| compound | space group | case | functional | result |
|---|---|---|---|---|
| K3NaSn3Se8 | P4/nbm | on the r2SCAN+rVV10 structure | DD-RSH-CAM with spin-orbit coupling | calculated smallest valence-to-conduction band separation at the same k-point 2.94 eV |
| Tl2MoI6 | R-3 | - | r2SCAN+U+rVV10 | net magnetic moment μ 0.22 μ_B/atom |